Simulation summary

KCs₂At₃ in P3̄m1
functional: PBEsol
conventional cell volume (Z = 1): 329.0 Å³
volume per atom: 54.84 Å³

InGaLa₂O₆ in R3̄
functional: MACE-MPA-0 (machine-learned potential)
conventional cell volume (hexagonal axes): 397.3 Å³
number of formula units Z: 3

ZnMgO₂ in P3m1
functional: optB88-vdW
conventional cell volume: 195.6 Å³
number of formula units Z: 4

Au₂LaSi₂ in I4/mmm
functional: r2SCAN+rVV10
conventional cell volume (Z = 2): 193.7 Å³

AgSbTe in Pnma
functional: r2SCAN
conventional cell volume (Z = 4): 399.8 Å³

AuInO2 in R-3m
functional: LDA
conventional cell volume (hexagonal axes, Z = 3): 172.1 Å³
volume per atom: 14.34 Å³

Ru2NiCu5 in P3m1
functional: PET-OMat-S (machine-learned potential)
conventional cell volume: 99.05 Å³
number of atoms in the cell: 8

FeCoLiF₆ in P321
functional: PBE+U
conventional cell volume (27 atoms): 308.6 Å³

Mn₂CdO₈ in P3̄m1
functional: r2SCAN+rVV10
conventional cell volume: 147.7 Å³
number of formula units Z: 1
volume per atom: 13.43 Å³

Be4IrAl in F-43m
functional: PBEsol
conventional cell volume (Z = 4): 225.0 Å³
volume per atom: 9.373 Å³

CoNiAl2 in Pmn21
functional: PBEsol
conventional cell volume (Z = 2): 99.58 Å³

AlTlSSe in R3m
functional: SevenNet-l3i5 (machine-learned potential)
conventional cell volume (hexagonal axes): 274.2 Å³
number of atoms in the cell: 12

Pd₇Pt₃ in Amm2
functional: EAM (force field)
conventional cell volume: 293.7 Å³
number of formula units Z: 2

ZnFeZr₂ in P4/mmm
functional: SevenNet-l3i5 (machine-learned potential)
remark: doubtful: it relaxed to a cell whose proportions differ from the given one's by over 8%
conventional cell volume (4 atoms): 70.06 Å³

lithium nitrate (LiNO₃) in R3̄c
functional: PBE
conventional cell volume (hexagonal axes, 30 atoms): 302.2 Å³
volume per atom: 10.07 Å³

Be₃ZnTe₄ in P4̄3m
functional: r2SCAN+rVV10
conventional cell volume (Z = 1): 190.5 Å³

CoPtSi in F4̄3m
functional: PBE
conventional cell volume: 168.3 Å³
number of atoms in the cell: 12

hexagonal-diamond germanium in P6₃/mmc
functional: Tersoff (force field)
conventional cell volume (4 atoms): 90.51 Å³

SnZrSr₂O₆ in Fm3̄m
functional: MACE-MPA-0 (machine-learned potential)
conventional cell volume (Z = 4): 570.3 Å³

V2CGe in P63/mmc
functional: rSCAN
conventional cell volume: 93.89 Å³
number of formula units Z: 2

Ta2Sn2S6TeSe in Cm
functional: HSE06
conventional cell volume (24 atoms): 661.0 Å³
volume per atom: 27.54 Å³

Ga₂Al₆Te₃Se₅ in Pm
functional: PBE+D3(BJ)
conventional cell volume: 427.8 Å³
number of formula units Z: 1
volume per atom: 26.74 Å³

NbTa₂HfSi₄ in Pmm2
functional: PBE
conventional cell volume: 132.3 Å³
number of formula units Z: 1

ilmenite cadmium metastannate in R3̄
functional: HSE06
conventional cell volume (hexagonal axes, 30 atoms): 389.6 Å³